First-principles data

Q: What does r²SCAN+D4 give for trigonal tungsten sulfoselenide (WSeS) (space group P-3m1, No. 164)?
A: The exfoliation energy is 20.7 meV/Å^2, the single-layer E_vac − E_VBM (E_vac − E_F for a metal) is 5.64 eV, the 2D magnetization M_2D of a freestanding layer is 0 μB per nm², the calculated ΔE (lowest direct gap − fundamental gap, free-standing 1L) is 0.00 eV and the calculated band gap increase from bulk to freestanding monolayer is 0.81 eV.

Q: What does r²SCAN + SOC give for monoclinic SnKCsO3 (space group C2/c, No. 15)?
A: The spin-orbit-induced spin splitting in the valence band is 0.00 meV, the coefficient α of the SOC-induced valence-band spin splitting is 0.00 eV Å, the conduction-band spin splitting Δ_c is 0.00 meV and the conduction band spin splitting parameter α_c is 0.00 eV Å.